Calculated properties

[r²SCAN] Zr2In5 (P4/mbm, no. 127): reflectance at 450 nm = 51 %, reflectance at 550 nm = 53 %, reflectance at 633 nm = 54 %, reflectance at 650 nm = 55 %